Computed values

Crystal	Space group	Case	Functional	Remark	Result
La6Ir2SeS3	C2/m	-	r2SCAN+rVV10	-	shortest La–Ir bond length 2.84 Å; shortest La–S bond length 2.94 Å; shortest La–Se bond length 3.05 Å
Fe2CoPb	F-43m	-	PBEsol	-	second-order elastic constant C12 147.3 GPa; second-order elastic constant C44 79.71 GPa; largest atomic spin magnetic moment 2.761 μB; polycrystalline Poisson's ratio ν (Hill average) 0.365; isotropic aggregate VP 4.414 km/s; shear sound speed (polycrystalline) 2.032 km/s
MgNi4Ag	F-43m	-	r2SCAN + SOC	-	magnetization due to electron spin 0.24 T
YMn8Fe4	Cm	-	r2SCAN	-	root-mean-square displacement of Y along one axis at 298 K 0.078 Å; root-mean-square displacement of Mn along one axis at 298 K 0.078 Å; root-mean-square displacement of Fe along one axis at 298 K 0.072 Å
Bi3OTe3	P63/m	-	r2SCAN, intrinsic part, bands filled at 300 K	-	r2SCAN spin Hall conductivity with spin polarization parallel to the spin current 164 ħ/e S/cm; r2SCAN SHC 186 ħ/e S/cm
Y2AlSn	P21/m	-	r2SCAN	-	reflectance at a wavelength of 450 nm 40 %; reflectance at a wavelength of 550 nm 43 %; reflectance at a wavelength of 633 nm 42 %; reflectance at a wavelength of 650 nm 42 %
Cu2CoO4	Fd-3m	-	r2SCAN+U	-	largest atomic magnetic moment 2.28 μB; saturation magnetic polarisation Js 0.17 T; abs(P(EF)) 12 %; E(lowest non-FM order) − E(FM) -107 meV per magnetic atom
BaZrSb2	I-42d	-	HSE06+D3	-	net spin moment 0.00 μ_B/atom
Sc2(SeO4)3	P21/c	-	r2SCAN	-	bulk modulus B0 35 GPa
SrMgAg2Zn2	P-3m1	-	PET-OMAD-S (machine-learned potential)	-	formation energy per atom -0.22 eV per atom
Hf7OsO16(010) surface	P1	-	r2SCAN	may be polar	E_surf 1.43 J m-2
filled skutterudite CeFe4P12	-	-	revPBE	-	formation energy per atom -0.62 eV per atom
YFeBC	P4/nmm	-	r2SCAN + SOC	-	magnetocrystalline anisotropy K -1.19 MJ/m³; magnetocrystalline anisotropy energy -0.37 meV per magnetic atom; magnetization due to electron spin 0.50 T
BaCaGa4O8	Imm2	-	r2SCAN	-	O rms vibrational amplitude per axis at 0 K 6.0 pm; O rms vibrational amplitude per axis at 300 K 10.1 pm; Ca rms vibrational amplitude per axis at 0 K 4.9 pm; Ca rms vibrational amplitude per axis at 300 K 8.8 pm; Ga rms vibrational amplitude per axis at 0 K 3.8 pm; Ga rms vibrational amplitude per axis at 300 K 7.6 pm
YAg2Zn4	I4/mmm	-	r2SCAN	-	imaginary part of the dielectric constant due to interband transitions at 0.5 eV 40; imaginary part of the dielectric constant due to interband transitions at 0.75 eV 27; imaginary part of the dielectric constant due to interband transitions at 1 eV 29; imaginary part of the dielectric constant due to interband transitions at 1.25 eV 35; imaginary part of the dielectric constant due to interband transitions at 1.5 eV 24; imaginary part of the dielectric constant due to interband transitions at 2 eV 19
CeN	Fm-3m	(111) surface, ending in half a plane of N over Ce	r2SCAN	-	work function φ 3.46 eV
Immm Ti3B4(001) on R-3m RbLaO2(0001)	-	-	r2SCAN+rVV10	this method failed a lab check: work of separation	interface separation energy 0.237 J m-2
stannite Cu2ZnSnS4	-	uniaxially strained by +3% along [100]	LDA	-	E_strain 3.023 meV per atom; tension-positive uniaxial stress 1.765 GPa
CsDyS2	P63/mmc	-	HSE06	4f levels left out	calculated Eg^dir 3.74 eV; calculated Eg^SOC 3.01 eV
Rb5CrCl8	Cmmm	-	r2SCAN+U+rVV10	-	net spin moment 0.21 μ_B/atom
ScPt2Ag	P4/mmm	-	PET-OMAD-S (machine-learned potential)	-	lowest zone-center optical phonon frequency (negative if imaginary) 96.61 cm⁻¹
Ca2Ta2O7	P21	-	r2SCAN	-	net spin moment 0.00 μ_B/atom
La2NiAgC	P4/mmm	-	r2SCAN	-	absorption cross section per particle volume (C_abs/V) for a small sphere immersed in water, 400 to 700 nm 24 μm²/μm³; absorption cross section per particle volume (C_abs/V) for a small sphere immersed in water, 700 to 1350 nm 7.5 μm²/μm³
quartz (SiO2)	P3221	vacancy-carbon pair (V_{O}–C_{O})	r2SCAN	C_O–v_O(+1) has rearranged away from the named sites; C_O–v_O(0) has rearranged away from the named sites	transition level ε(0/+) measured from the VBM 2.78 eV